Computed values

At the r2SCAN level, Ca2LaAu3 (Cmmm) shows an energy above hull of 36 meV/atom, a cohesive energy of 3.90 eV/atom, a states at Fermi level of 0.59 per eV per atom, an unenhanced Sommerfeld coefficient of 8.40 mJ/(mol K²), a density of 9.10 g/cm³ and a formation energy with spin-orbit coupling of -0.847 eV/atom.
At the r2SCAN level, La2Mg4PtAu (Amm2) shows an energy above hull of 1 meV/atom, a cohesive energy of 3.63 eV/atom, a states at Fermi level of 0.50 per eV per atom, an unenhanced Sommerfeld coefficient of 9.52 mJ/(mol K²), a density of 6.61 g/cm³ and a formation energy with spin-orbit coupling of -0.653 eV/atom.
According to PBEsol+DMFT, TaTiCo4Al2 (P4/mmm) has an electronic heat capacity coefficient γ of 43.672 mJ/(mol K²).
At the r2SCAN level, FeCuP6 (C2/m) shows an energy above hull of 103 meV/atom, a cohesive energy of 3.79 eV/atom, a states at Fermi level of 0.32 per eV per atom, an unenhanced Sommerfeld coefficient of 6.08 mJ/(mol K²) and a density of 4.20 g/cm³.
At the PBEsol level, TaIrSn (F-43m) shows a lowest optical phonon at the zone centre (negative if imaginary) of 160.9 cm⁻¹, a mean linear thermal expansion coefficient at 300 K of 5.512 10⁻⁶/K, a mean Grüneisen parameter at 300 K of 1.635, a heat capacity at constant pressure at 300 K of 71.85 J/(mol K), an entropy at 298.15 K of 103.56 J/(mol K) and a mean electronic relative permittivity of 18.43.
According to r2SCAN, TiIrCuZn (F-43m) has an energy above hull of 80 meV/atom, a cohesive energy of 4.75 eV/atom, a states at Fermi level of 0.60 per eV per atom, an unenhanced Sommerfeld coefficient of 5.64 mJ/(mol K²), a density of 11.1 g/cm³ and a formation energy with spin-orbit coupling of -0.446 eV/atom.
At the PBEsol+DMFT level, ZnNiSb2 (P-3m1) (lattice parameters set to AuNiSb2 values) shows an electronic heat capacity coefficient γ of 4.164 mJ/(mol K²).
At the PBEsol+DMFT level, the (100) surface of TaCo3 (I4/mmm) (3.6 Å film) shows an electronic heat capacity coefficient γ of 33.580 mJ/(mol K²).
At the r2SCAN+rVV10, harmonic, at constant volume level, TiTe4 (P4/mcc) shows a harmonic heat capacity at 298 K by r2SCAN of 120.5 J/(mol K).
According to r2SCAN+rVV10, Hg3BeTe4 (I-42m) has a vibrational entropy (50 K) of 96.8 J/(mol K), a vibrational entropy (100 K) of 186.4 J/(mol K), a vibrational entropy (200 K) of 301.6 J/(mol K), a vibrational entropy (298 K) of 376.0 J/(mol K), a vibrational entropy (600 K) of 511.2 J/(mol K) and a vibrational entropy (1000 K) of 612.0 J/(mol K).
At the r2SCAN level, PbMgO3 (R3c) shows an isochoric heat capacity (50 K) of 13.5 J/(mol K), an isochoric heat capacity (100 K) of 36.5 J/(mol K), an isochoric heat capacity (200 K) of 77.5 J/(mol K), an isochoric heat capacity (298 K) of 98.0 J/(mol K), an isochoric heat capacity (600 K) of 117.0 J/(mol K) and an isochoric heat capacity (1000 K) of 122.0 J/(mol K).
At the r2SCAN level, CsAu3Si (C2/m) shows an energy above hull of 2 meV/atom, a cohesive energy of 3.44 eV/atom, a states at Fermi level of 0.22 per eV per atom, an unenhanced Sommerfeld coefficient of 2.65 mJ/(mol K²), a density of 9.34 g/cm³ and a formation energy with spin-orbit coupling of -0.329 eV/atom.
At the PBEsol+DMFT level, RuRh (P-6m2) shows an electronic heat capacity coefficient γ of 6.440 mJ/(mol K²).
According to PET-OMAD-S (machine-learned potential), Zn2STe (P3m1) has a lowest optical phonon at the zone centre (negative if imaginary) of 47.55 cm⁻¹, a mean linear thermal expansion coefficient at 300 K of 6.513 10⁻⁶/K, a thermal expansion coefficient across the c axis at 300 K of 7.913 10⁻⁶/K, a thermal expansion coefficient along the c axis at 300 K of 3.711 10⁻⁶/K, a mean Grüneisen parameter at 300 K of 0.689 and a heat capacity at constant pressure at 300 K of 94.24 J/(mol K).
According to r2SCAN, NaNdS2 (R-3m) has a vibrational entropy (50 K) of 12.8 J/(mol K), a vibrational entropy (100 K) of 43.2 J/(mol K), a vibrational entropy (200 K) of 96.0 J/(mol K), a vibrational entropy (298 K) of 132.4 J/(mol K), a vibrational entropy (600 K) of 199.6 J/(mol K) and a vibrational entropy (1000 K) of 250.0 J/(mol K).
According to r2SCAN, Ca2Au6In (P-3m1) has an energy above hull of 37 meV/atom, a cohesive energy of 3.59 eV/atom, a states at Fermi level of 0.29 per eV per atom, an unenhanced Sommerfeld coefficient of 6.12 mJ/(mol K²), a density of 11.8 g/cm³ and a formation energy with spin-orbit coupling of -0.575 eV/atom.